First-principles data

1. Cd6Hg2Se5Te3 [P3m1]: PET-OMAD-S (machine-learned potential) unit cell volume 488.3 Å³, number of formula units Z 1, volume per atom 30.52 Å³
2. CoGaGe2 [Cmcm]: DFT (r2SCAN) unit cell volume 237.9 Å³, number of atoms in the cell 16, volume per atom 14.87 Å³
3. BeCd2ZnTe4 [R3m]: PBE0+SOC unit cell volume (hexagonal axes) 727.5 Å³, number of formula units Z 3
4. beta-titanium: DFT (LDA) unit cell volume 31.74 Å³, number of atoms in the cell 2
5. Ga5InN6 [P2/m]: PET-MAD-S 1.6 (machine-learned potential) unit cell volume (12 atoms) 119.2 Å³
6. GaSnTaS5 [P1]: r²SCAN+rVV10 unit cell volume (Z = 4) 729.3 Å³
7. Ni5PdBe4Zn3 [I4mm]: DFT (r2SCAN) unit cell volume 269.6 Å³, number of atoms in the cell 26
8. HfZr2O6 [Immm]: DFT (LDA) unit cell volume 189.5 Å³, number of atoms in the cell 18, volume per atom 10.53 Å³
9. CaVO2Se [Amm2]: DFT-PBE unit cell volume 159.4 Å³, number of atoms in the cell 10
10. CsUSe2 [P63/mmc]: r²SCAN+rVV10 unit cell volume 268.4 Å³, number of formula units Z 2
11. FeCoPtNi [Pmmm]: DFT-PBEsol unit cell volume (Z = 1) 47.66 Å³
12. Ba5Bi5O13 [C2]: DFT (r2SCAN) unit cell volume 1684 Å³, number of atoms in the cell 92, volume per atom 18.30 Å³
13. calcium iridate (CaIrO3) [R-3]: DFT (r2SCAN) unit cell volume (hexagonal axes, 30 atoms) 379.0 Å³
14. AgNiSn [F-43m]: DFT-PBEsol unit cell volume 213.4 Å³, number of atoms in the cell 12
15. MgLaGa2 [P4/mmm]: optB88-vdW unit cell volume (4 atoms) 95.38 Å³
16. Fe2Pt3Ni3 [P4mm]: EAM (force field) unit cell volume (Z = 1) 97.64 Å³
17. nickel (Ni): DFT (LDA) unit cell volume 40.11 Å³, number of atoms in the cell 4
18. Fe7Ir [I4/mmm]: DFT (r2SCAN) unit cell volume 195.5 Å³, number of formula units Z 2
19. Ga3As2Sb [P3m1]: DFT (r2SCAN) unit cell volume (6 atoms) 148.9 Å³
20. B11 TiAg [P4/nmm]: DFT (LDA) unit cell volume 64.27 Å³, number of atoms in the cell 4, volume per atom 16.07 Å³
21. MoPd2 [Cmcm]: N12 unit cell volume (Z = 4) 176.8 Å³
22. Ba2In7Sn [P-4m2]: DFT (r2SCAN) unit cell volume (Z = 1) 306.6 Å³, volume per atom 30.66 Å³
23. corundum-type Mg4Nb2O9: HSE06+D3 unit cell volume 312.9 Å³, number of atoms in the cell 30
24. vanadium(II) selenide (VSe) [P63/mmc]: DFT-PBEsol (remark: not the ground state) unit cell volume (Z = 2) 66.53 Å³, volume per atom 16.63 Å³
25. Y5O4 [P63/mmc]: DFT (r2SCAN) unit cell volume (18 atoms) 371.2 Å³, volume per atom 20.62 Å³
26. MgS [P63mc]: DFT-PBEsol unit cell volume 360.5 Å³, number of formula units Z 8
27. Ba2TiSi2O7Te [P4bm]: r²SCAN+U unit cell volume (26 atoms) 419.9 Å³
28. Ba2V2Te2O11 [P21/m]: revPBE unit cell volume (Z = 2) 612.7 Å³, volume per atom 18.02 Å³
29. beta-CrPO4 [Cmcm]: r²SCAN+U unit cell volume (24 atoms) 248.2 Å³
30. Cu4AlGaS6 [Cm]: PET-OMAD-S (machine-learned potential) unit cell volume 425.9 Å³, number of formula units Z 2, volume per atom 17.75 Å³
31. VNb [Cmmm]: PET-OMAD-S (machine-learned potential) unit cell volume 61.29 Å³, number of atoms in the cell 4
32. Nb5WC3N3 [P3m1]: PET-OMAD-S (machine-learned potential) unit cell volume 126.7 Å³, number of atoms in the cell 12